compound & space group & theory & result \\
\hline
Gd5O4(TeO3)2Br3 & C2/m & r2SCAN & electric field gradient (EFG) V$_{zz}$ at tellurium nuclei -48.1 ×10²¹ V/m²; EFG asymmetry parameter η at the Te site 0.17 \\
CuSc$_{2}$Si & P2$_{1}$/m & r2SCAN & ρλ along the worst axis 29.9 ×10⁻¹⁶ Ω m²; current spin polarisation P 34 % \\